chalcopyrite MgSiP$_2$ by SCAN → volume of the unit cell (16 atoms) 331.2 Å³
Cd$_3$ZnO$_4$ (P$\bar{4}$3m) by LDA → unit cell volume 116.1 Å³, number of atoms in the cell 8
HfTaSi$_2$ (Pmmm) by PBE → unit-cell volume (4 atoms) 66.81 Å³
Pd4InGaAl4 (C2/m) by HISS → conventional cell volume (20 atoms) 332.4 Å³
2H-Ag by PBEsol → cell volume V 33.29 Å³, number of atoms in the cell 2, volume per atom 16.65 Å³
Zr$_3$Ni$_3$Sb$_4$ (I$\bar{4}$3d) by HSEsol → volume of the unit cell (Z = 4) 722.0 Å³
TlPdPaSe3 (Cmcm) by r²SCAN+rVV10 → unit cell volume (24 atoms) 606.0 Å³
LaPt$_5$ (P6/mmm) by PBE → cell volume V (Z = 1) 114.0 Å³